With DFT-PBEsol, we obtain for MnPt3 [P6_3/mmc, No. 194] a volume of the unit cell (Z = 4) of 232.2 Å³.
With rVV10, we obtain for Cu2Bi2O2SSe [P4mm, No. 99] a volume of the unit cell (Z = 1) of 140.1 Å³.
Calculations on CeNpO4 [Fd-3m, No. 227] with r2SCAN+U yield a volume of the unit cell (Z = 16) of 1282 Å³.
With DFT-PBEsol, we obtain for TiTaCN [P4/mmm] a volume of the unit cell (4 atoms) of 40.90 Å³.